First-principles data

1. Zn2HgSe2Te (Cm, monoclinic): r2SCAN theoretical band gap 0.0 eV